First-principles data

According to GGA-PBEsol, Mg2TiNb2In intermetallic (space group No. 38) (1/1 superlattice) has a mean separation ⟨d⟩ between niobium and its 12 closest neighbors of 2.986 Å.